Cu2GaAlSe4 (Ama2, #40) was studied in DFT (r2SCAN), where its conventional cell volume equals 698.2 Å³ and its number of atoms in the cell equals 32.
BaPdAs (P63/mmc, #194) was studied in DFT (r2SCAN), where its conventional cell volume equals 157.2 Å³ and its number of formula units Z equals 2.
Within DFT (r2SCAN), Nb (Fddd) is found to have a conventional cell volume of 146.8 Å³ and a number of atoms in the cell of 8.
Cd3HgTe4 (R3m) was studied in DFT-PBEsol, where its conventional cell volume (hexagonal axes, 24 atoms) equals 822.0 Å³.
Within DFT (r2SCAN), AgAuO2 (Pmmm) is found to have a conventional cell volume of 60.60 Å³ and a number of formula units Z of 1.
Within DFT (r2SCAN), AgMn2Si2Te6 (P-31c, #163) is found to have a conventional cell volume of 605.4 Å³ and a number of formula units Z of 2.
Na3AgO2 (Ibam, #72) was studied in DFT (r2SCAN), where its conventional cell volume (24 atoms) equals 346.6 Å³.
AuAlTe2 (I-42d) was studied in DFT-PBEsol, where its conventional cell volume (16 atoms) equals 471.8 Å³ and its volume per atom equals 29.49 Å³.
Within DFT-PBEsol, Co3Pt2Pd (P4/mmm, #123) is found to have a conventional cell volume (6 atoms) of 77.02 Å³.
TaCoNi (I4mm, #107) was studied in EAM (force field) (remark: doubtful: it relaxed to a cell whose proportions differ from the given one's by over 8%), where its conventional cell volume (6 atoms) equals 76.84 Å³ and its volume per atom equals 12.81 Å³.
Nb3Ta3Al2 (R32, #155) was studied in DFT-PBEsol, where its conventional cell volume (hexagonal axes) equals 408.9 Å³ and its number of formula units Z equals 3.
Sc2Ti2O7 (C2/m, #12) was studied in DFT (r2SCAN), where its conventional cell volume equals 539.4 Å³ and its number of atoms in the cell equals 44.
MgBi2TiO6 (R-3, #148) was studied in DFT (LDA), where its conventional cell volume (hexagonal axes, Z = 3) equals 355.6 Å³.
Within PET-OMAD-S (machine-learned potential), NaMg2InSe4 (I-42m, #121) is found to have a conventional cell volume (Z = 2) of 449.8 Å³ and a volume per atom of 28.11 Å³.
KLiCdS2 (P3m1, #156) was studied in DFT (r2SCAN), where its conventional cell volume (5 atoms) equals 116.5 Å³.
Within hybrid DFT (HSE06), Ir2Co4AlGa5 (I4/mmm, #139) (remark: doubtful) is found to have a conventional cell volume of 305.6 Å³ and a number of formula units Z of 2.